compound; space group; theory; permittivity at 633 nm (ε1); permittivity at 633 nm (ε2)
Ni2Cu5Zn2; Cm; r2SCAN; -11; 17
La8PdIn2; Immm; r2SCAN; -7.7; 21
MgTi2Pt2CuZn2; P-4m2; r2SCAN; 2.6; 30
SrMgRhGe2; I-4m2; r2SCAN; 3.5; 9.7
Sr2Ir3CuGe4; P-4m2; r2SCAN; -8.2; 11
SrSn2Sb; P4/mmm; r2SCAN+rVV10; -25; 19
Rb4CoH6; Im-3m; r2SCAN; 1.6; 0.63
Sr2Mg3In4Al; P-4m2; r2SCAN; 3.3; 21
Mg3Rh2PdSn3; P-62m; r2SCAN; -3.9; 16
RhPt3Zn4; P4/mmm; r2SCAN; -3.1; 20
Ca2Rh3PtGe4; P-4m2; r2SCAN; -8.7; 10
Ti6NiTe2; P-62m; r2SCAN; -1.0; 21
Nb6NiSn2; P-62m; r2SCAN; 5.1; 26
Sc2RuRh; P4/mmm; r2SCAN; -0.54; 10
CaCoBN; P4/nmm; r2SCAN; 5.1; 9.1
NiPd2Ge4; R-3m; r2SCAN; -5.5; 20
Nb3Ni3Rh2; Pmmm; r2SCAN; -1.6; 37
TiRuIr6; P4/mmm; r2SCAN; -4.3; 35
Ba3Pt4Ga2; C2/m; r2SCAN; 2.7; 14
Fe2Al; I4/mmm; r2SCAN; -3.0; 15
BaPtAsO6; P312; r2SCAN; 3.7; 2.4
LiCaGa4; P-6m2; r2SCAN; 1.5; 26
SrAg4Sb2; R-3m; r2SCAN; 14; 23
Ta2MoMn; Pmma; r2SCAN; 7.9; 29